{"compound": "In6Te2Se3S", "space_group": "P3m1, No. 156", "system": "Pb_In defect (site 6 of 6), 1 in 18", "method": "HSE06+D3(BJ)", "theoretical energy gap between occupied and unoccupied states [eV]": 0.000}